K₆Yb₃P₅S₂₀ [C2/c]
functional: LDA
cell volume V (Z = 8): 7061 Å³

SrMg5In2 [Immm]
functional: r2SCAN
cell volume V: 426.7 Å³
number of formula units Z: 2
volume per atom: 26.67 Å³

CsK₂AgO₂ [I4/mmm]
functional: r2SCAN+D3(BJ)
cell volume V: 279.8 Å³
number of atoms in the cell: 12
volume per atom: 23.32 Å³

4H diamond (C) [P63/mmc]
functional: TPSS
cell volume V: 45.61 Å³
number of atoms in the cell: 8

Zn2GeO3 [P21/c]
functional: r2SCAN
cell volume V (24 atoms): 320.4 Å³

Cr2Tl [I4/mmm]
functional: LDA
cell volume V: 86.08 Å³
number of formula units Z: 2
volume per atom: 14.35 Å³

rock-salt VN
functional: PET-OMat-S (machine-learned potential)
cell volume V: 70.22 Å³
number of formula units Z: 4

2H-LiTaSe₂
functional: HSE06
cell volume V: 143.0 Å³
number of formula units Z: 2